Simulation summary

Q: What does DFT (r2SCAN) give for KZn4Sb3O12 (space group R3)?
A: The unit-cell volume (hexagonal axes, Z = 3) is 751.2 Å³.

Q: What does hybrid DFT (HSE06) give for Sr$_{4}$CdHgP$_{2}$As$_{2}$ (space group Pm, #6)?
A: The conventional cell volume (10 atoms) is 300.4 Å³.

Task: estimate the DFT (r2SCAN) result for Ba$_{2}$Ti$_{2}$Si$_{2}$O (space group I4/mmm, #139).
Answer: unit cell volume 364.3 Å³ and number of atoms in the cell 14

Q: What does DFT (r2SCAN) give for RbPdF4 (space group C2/c)?
A: The unit cell volume is 383.3 Å³ and the number of formula units Z is 4.

Q: What does DFT-PBEsol give for the W-Co compound WCo (space group Pmma, #51)?
A: The volume of the unit cell (4 atoms) is 50.78 Å³ and the volume per atom is 12.69 Å³.

Task: estimate the DFT (LDA) result for zirconium nickel silicide (ZrNiSi) (space group P6$_{3}$mc, #186).
Answer: cell volume 87.54 Å³ and number of formula units Z 2

Task: estimate the DFT (r2SCAN) result for RbP$_{3}$O$_{8}$ (space group P1, #1).
Answer: volume of the unit cell (Z = 1) 216.6 Å³

Task: estimate the hybrid DFT (HSE06) result for Cu2ZnGeTe4 (space group I-4).
Answer: unit-cell volume (16 atoms) 440.4 Å³ and volume per atom 27.53 Å³

Q: What does DFT-PBEsol give for yttrium hafnium nitride (YHf$_{3}$N$_{4}$) (space group R$\bar{3}$m, #166)?
A: The cell volume (hexagonal axes) is 287.8 Å³ and the number of atoms in the cell is 24.

Q: What does DFT (r2SCAN) give for GdPdAu6 (space group Fm-3m)?
A: The volume of the unit cell (Z = 4) is 591.7 Å³.

Task: estimate the DFT-PBEsol result for AlBN$_{2}$ (space group P$\bar{4}$m2, #115).
Answer: conventional cell volume 64.14 Å³, number of atoms in the cell 8 and volume per atom 8.018 Å³

Q: What does DFT-PBE give for zincblende ZnO?
A: The volume of the unit cell (8 atoms) is 98.50 Å³.

Q: What does DFT (r2SCAN) give for Cs$_{5}$CoCl$_{4}$F$_{4}$ (space group P4/mmm, #123)?
A: The volume of the conventional unit cell is 373.4 Å³, the number of atoms in the cell is 14 and the volume per atom is 26.67 Å³.

Task: estimate the DFT-PBEsol result for Mg$_{2}$Si$_{2}$SbPAs$_{2}$ (space group P1, #1).
Answer: cell volume 384.5 Å³, number of formula units Z 2 and volume per atom 24.03 Å³

Q: What does HSE06+D3 give for LiTcO$_{2}$F$_{4}$ (space group P$\bar{4}$2$_{1}$m, #113)?
A: The cell volume (Z = 2) is 193.4 Å³.

Task: estimate the DFT-PBEsol result for Cd$_{2}$HgZnSTe$_{3}$ (space group Amm2, #38).
Answer: volume of the conventional unit cell 482.2 Å³, number of formula units Z 2 and volume per atom 30.14 Å³

Task: estimate the GFN1-xTB (tight binding) result for zinc-blende AlP (space group F-43m).
Answer: unit cell volume (Z = 4) 172.0 Å³ and volume per atom 21.50 Å³

Q: What does SevenNet-0 (machine-learned potential) give for barium silicide (BaSi$_{2}$) (space group P4$_{3}$32, #212)?
A: The cell volume is 309.4 Å³ and the number of atoms in the cell is 12.

Q: What does DFT (r2SCAN) give for PbZnTe2 (space group R-3m)?
A: The volume of the unit cell (hexagonal axes) is 345.4 Å³ and the number of formula units Z is 3.

Q: What does r2SCAN+rVV10 give for niobium nickel phosphide (NbNiP) (space group Pnma, #62)?
A: The cell volume is 153.4 Å³ and the number of formula units Z is 4.

Task: estimate the DFT (r2SCAN) result for Ga4Sb2O9 (space group Pbam).
Answer: conventional cell volume (30 atoms) 383.7 Å³

Q: What does DFT (r2SCAN) give for cesium cadmium phosphide (CsCdP$_{7}$) (space group P321, #150)?
A: The conventional cell volume is 541.4 Å³ and the number of atoms in the cell is 18.

Task: estimate the DFT (r2SCAN) result for calcium palladium sulfide (Ca$_{26}$PdS$_{27}$) (space group I4/mmm, #139).
Answer: volume of the unit cell 2474 Å³ and number of formula units Z 2

Q: What does DFT (r2SCAN) give for HfB2O5 (space group P21/c)?
A: The cell volume is 271.7 Å³ and the number of atoms in the cell is 32.

Task: estimate the DFT (r2SCAN) result for Mg$_{3}$Hg$_{3}$S$_{4}$Se$_{2}$ (space group P4mm, #99).
Answer: cell volume V (12 atoms) 246.1 Å³ and volume per atom 20.51 Å³

Q: What does hybrid DFT (HSE06) give for CaMnS$_{2}$O$_{8}$ (space group C2/m, #12)?
A: The volume of the conventional unit cell (Z = 2) is 316.3 Å³ and the volume per atom is 13.18 Å³.

Task: estimate the DFT-PBEsol result for cobalt nickel boride (Co$_{5}$Ni$_{3}$B$_{4}$) (space group Amm2, #38).
Answer: unit cell volume (Z = 2) 201.5 Å³

Task: estimate the vdW-DF2 result for NiAs (space group Cmc21) (remark: doubtful).
Answer: unit cell volume 395.5 Å³ and number of formula units Z 12

Q: What does DFT-PBE give for BeLa$_{2}$P$_{2}$Te (space group P$\bar{6}$m2, #187)?
A: The cell volume (6 atoms) is 193.0 Å³ and the volume per atom is 32.17 Å³.

Task: estimate the DFT (r2SCAN) result for Y2HgS4 (space group Fd-3m).
Answer: cell volume 1432 Å³ and number of formula units Z 8

Q: What does DFT-PBE give for the Tm-Co-In compound Tm$_{6}$Co$_{2}$In (space group Immm, #71)?
A: The volume of the conventional unit cell is 866.5 Å³ and the number of formula units Z is 4.

Task: estimate the DFT (r2SCAN) result for rubidium nickel nitride (RbNi$_{2}$N) (space group Fd$\bar{3}$m, #227).
Answer: volume of the conventional unit cell 583.0 Å³ and number of atoms in the cell 32